With SCAN, we obtain for Rb3P [P63/mmc] a volume of 40.2 Å³ per atom.
With r2SCAN, we obtain for SrZn2GaSi [I4mm] a volume of 19.4 Å³ per atom.